{"formula": "LaScAl2O6", "sg": "R32", "xc": "r²SCAN", "cell volume (hexagonal axes, 30 atoms) [Å³]": 307.7, "volume per atom [Å³]": 10.26}